{"compound": "Sc₆SeS₅", "space_group": "C2/m", "method": "r2SCAN meta-GGA", "T_lum (film thickness 10 nm) [%]": 71, "spectral extent of optical hyperbolicity [eV]": 0.00, "average imaginary part of the interband relative permittivity (800–2500 nm)": 21}
{"compound": "Zn2Ga5Sn", "space_group": "Immm", "method": "r2SCAN meta-GGA", "L* (CIELAB colour)": 95, "color coordinate a*": 0.00, "CIE 1976 b* coordinate": -1, "CIELAB chroma C*": 1}